| formula | space group | theory | conventional cell volume [Å³] | number of formula units Z |
|---|---|---|---|---|
| Y10O9(O2)6 | C2/m | r2SCAN+rVV10 | 1586 | 4 |